Simulation summary

compound & space group & system & functional & remark & formation energy (charge +1, Fermi level at VBM) [eV] & formation energy (charge -1, Fermi level at VBM) [eV] & formation energy (charge -2, Fermi level at VBM) [eV] \\
\hline
LiScO$_2$ & I4$_1$/amd & zirconium on the scandium site, in the growth that favours it most & r2SCAN with HSE06 band edges & further charges may be stable & -4.44 & 6.15 & 11.80 \\